{"formula": "Ge2Si", "sg": "I4/mmm", "xc": "HSE06", "electronic density of states near the Fermi level (within about 0.2 eV) [states/eV per atom]": 0.362, "mean magnitude of the group velocity on the Fermi surface [10⁵ m/s]": 13.88}
{"formula": "Co3PdNi2", "sg": "Amm2", "xc": "PBEsol", "electronic density of states near the Fermi level (within about 0.2 eV) [states/eV per atom]": 0.908, "spin polarization around the Fermi energy [%]": -69.14, "maximum local spin moment [Bohr magnetons]": 1.811}